Calculated properties

Within DFT-r2SCAN, a neutral Co vacancy in LaCoGeN (P4/nmm) (32-atom cell) is found to have a mean outward shift of the defect site's first shell of neighbours of -0.079 Å and a largest shift of a host atom of 0.094 Å.
A neutral Ni vacancy (next to 2 Fe, 2 Ge and 8 Ni) in FeNi6Ge (P4/mmm, tetragonal) (32-atom cell) was studied in DFT-PBEsol, where its mean outward shift of the defect site's first shell of neighbours equals -0.029 Å and its largest shift of a host atom equals 0.061 Å.